Computed values

Compound & Space group & Functional & Result \\
\hline
ordered RuGe₀.₅Si₀.₅ & P4/mmm & DFT (r2SCAN) & average QTAIM charge of Ru -0.57 e; average QTAIM charge of Ge 0.38 e; average QTAIM charge of Si 0.76 e \\
SrCa₃IrO₆ & C2 & DFT (r2SCAN) & average QTAIM charge of Sr 1.58 e; average QTAIM charge of Ca 1.56 e; average QTAIM charge of Ir 1.59 e; average QTAIM charge of O -1.31 e \\
K₂Sn(SO₄)₂ & R3̄m & DFT (r2SCAN) & average QTAIM charge of K 0.89 e; average QTAIM charge of Sn 1.61 e; average QTAIM charge of S 4.05 e; average QTAIM charge of O -1.44 e \\
TaRhPt & Imm2 & DFT (r2SCAN) & average QTAIM charge of Ta 1.50 e; average QTAIM charge of Rh -0.58 e; average QTAIM charge of Pt -0.91 e \\
BaZnOS & P3m1 & DFT (r2SCAN) & average QTAIM charge of Ba 1.51 e; average QTAIM charge of Zn 1.02 e; average QTAIM charge of O -1.38 e; average QTAIM charge of S -1.15 e \\
Ca₂Au₄Zn₃Sn & P4̄m2 & DFT (r2SCAN) & average QTAIM charge of Ca 1.48 e; average QTAIM charge of Au -1.03 e; average QTAIM charge of Zn 0.29 e; average QTAIM charge of Sn 0.31 e \\
Y₅CoTe₂ & Pnma & r2SCAN+rVV10 & average QTAIM charge of Y 1.24 e; average QTAIM charge of Co -2.70 e; average QTAIM charge of Te -1.75 e \\
Rb₃YAc₂S₆ & C2/m & r2SCAN+rVV10 & average QTAIM charge of Rb 0.80 e; average QTAIM charge of Y 2.05 e; average QTAIM charge of Ac 2.06 e; average QTAIM charge of S -1.43 e \\
monoclinic AgSCN & - & DFT (r2SCAN) & average QTAIM charge of Ag 0.54 e; average QTAIM charge of C 0.61 e; average QTAIM charge of N -1.36 e; average QTAIM charge of S 0.21 e \\
C₁₆H₁₂FIO₂S & P1̄ & r2SCAN+rVV10 & average QTAIM charge of C 0.05 e; average QTAIM charge of H 0.08 e; average QTAIM charge of O -1.24 e; average QTAIM charge of S 1.41 e; average QTAIM charge of I 0.09 e; average QTAIM charge of F -0.70 e \\
La₅Ag₄ & C2/m & DFT (r2SCAN) & average QTAIM charge of La 1.04 e; average QTAIM charge of Ag -1.31 e \\
LiCa₂Pd₃ & R3̄m & DFT (r2SCAN) & average QTAIM charge of Li 0.84 e; average QTAIM charge of Ca 1.31 e; average QTAIM charge of Pd -1.16 e \\